compound; symmetry; theory; unit-cell volume (hexagonal axes) [Å³]; number of formula units Z; volume per atom [Å³]
Pd4GaAl4; R-3m; PBEsol; 1626; 12; 15.06